Q: What does r2SCAN+rVV10 give for Zr₂MgNa₂Se₆ in C2/m?
A: The energy above the convex hull is 3 meV atom⁻¹, the E_coh is 4.47 eV/atom and the density ρ is 4.48 g/cm³.

Q: What does PBEsol give for ScNa₂CsP₂O₈ in P-3m1 (remark: doubtful)?
A: The hole effective mass (harmonic mean over directions) is 2.519 mₑ.